Computed values

Bi2Se3 [#167]
functional: PBEsol+D3
volume of the unit cell (hexagonal axes, Z = 6): 907.5 Å³

HfZrCo2B6 [#12]
functional: DFT-PBEsol
unit cell volume: 362.7 Å³
number of formula units Z: 4
volume per atom: 9.069 Å³

Hf3Co2Zn3 [Cmcm]
functional: DFT-r2SCAN
unit cell volume: 510.1 Å³
number of atoms in the cell: 32
volume per atom: 15.94 Å³

Sc3CoB4 [Immm]
functional: DFT-PBE
conventional cell volume (16 atoms): 209.0 Å³

W3Ta [#223]
functional: DFT-r2SCAN
cell volume V: 133.4 Å³
number of atoms in the cell: 8
volume per atom: 16.67 Å³

TlPbCdIn5(OH)16F8 [P-1]
functional: HSE06+D3
unit cell volume: 506.9 Å³
number of formula units Z: 1
volume per atom: 10.56 Å³

Hf4Mo2BN [#164]
functional: PET-OMAD-S (machine-learned potential)
volume of the conventional unit cell: 125.0 Å³
number of atoms in the cell: 8

Y6In2GaP3 [#12]
functional: r2SCAN+SOC
volume of the conventional unit cell: 616.3 Å³
number of formula units Z: 2